Q: What does r²SCAN give for IrNi<sub>5</sub> [Cmmm]?
A: The magnetization is 0.81 T and the spin polarization P at the Fermi energy is -72 %.

Q: What does r²SCAN give for Ag3Sn2Ge3P6 [I-43m]?
A: The largest longitudinal piezoelectric stress constant is 0.01 C/m², the maximum longitudinal piezoelectric strain constant is 0.1 pC/N, the largest shear piezoelectric strain coefficient is 0.1 pC/N, the absolute value of the hydrostatic piezoelectric modulus d<sub>h</sub> is 0.0 pC/N, the max. longitudinal piezo voltage constant g is 0.3 mV m/N and the largest squared electromechanical coupling coefficient for thickness vibration is 0.0 %.

Q: What does r²SCAN give for Al<sub>5</sub>Au<sub>3</sub>Sr<sub>2</sub> [Ibam]?
A: The closest Au–Al contact distance is 2.59 Å and the closest Sr–Al contact distance is 3.29 Å.

Q: What does r²SCAN shifted to the HSE06 gap give for Na6MgS4 [P63mc]?
A: The photon energy hν at the 1 per micron onset of direct absorption is 3.66 eV, the calculated absorption onset relative to the band gap is 0.10 eV, the photon energy hν at the 10 per micron onset of direct absorption is 4.50 eV, the α<sub>direct</sub> at λ = 589 nm is 0.00 per μm and the ideal solar cell efficiency for a 0.5 μm thick absorber with direct absorption only is 0.7 %.

Q: What does r²SCAN give for the neutral point defect V<sub>Ca</sub> in FeCuCa<sub>2</sub>O<sub>3</sub>S [P4/nmm] (2c position, (x, y, z) = (0.25, 0.25, 0.41), calcium-rich environment)?
A: The defect formation energy without geometry optimisation is 6.43 eV and the total magnetic moment change ΔM is 0.0 Bohr magnetons.

Q: What does r²SCAN+U give for a (111)-oriented FeAgF<sub>5</sub> surface [C2/c] (remark: may be polar)?
A: The surface energy γ is 0.58 J/m2.

Q: What does HSE give for interstitial O in α-Bi2O2(SeO3) [Aem2] (remark: further charges may be stable)?
A: The (0/−2) transition level above the valence band is 2.48 eV and the (0/−2) transition level below the conduction band is 1.58 eV.

Task: estimate the r²SCAN result for Y2PtAg [Fm-3m].
Answer: enthalpy of formation -0.85 eV atom⁻¹

Q: What does r²SCAN give for Cr<sub>4</sub>Mo<sub>5</sub>V [P4/mmm]?
A: The compression modulus is 234 GPa.

Q: What does r²SCAN give for AuMo<sub>2</sub>Nb<sub>3</sub> [P4/mmm]?
A: The width of the photon-energy range with hyperbolic dispersion is 0.00 eV and the average interband ε₂ between 800 and 2500 nm is 48.

Q: What does HSE give for the point defect Ru<sub>Si</sub> in β-SiC?
A: The zero-phonon line for electron capture in charge state +1 is 1.43 eV, the reorganization energy for electron capture by the q = +1 defect is 0.24 eV, the mean phonon energy of the q → q − 1 electron-capture transition with q = +1 is 91 meV, the HR factor S, lower limit (e⁻ capture, charge state +1) is 2.7, the classical NMP barrier (e⁻ capture, initial charge state +1) is 1.46 eV and the luminescence band maximum for radiative capture of an electron by the defect with charge +1 is 1.19 eV.

Experimentally, unstrained GeS2 (amorphous) has a refractive index of 2.2 (at 589 nm).
Q: What does HSE06+BSE give for GeS2 [I-42d] (-3% uniaxial strain along [001])?
A: The binding energy E<sub>b</sub> of the lowest-energy direct exciton is 0.598 eV, the lowest bright exciton energy is 3.371 eV and the refractive index at λ = 589 nm from the Bethe–Salpeter equation is 2.552.